Calculated properties

[r2SCAN] CmSi2 (I4_1/amd): SOC-corrected formation energy = -0.542 eV per atom, N(EF) with SOC = 0.44 per eV per atom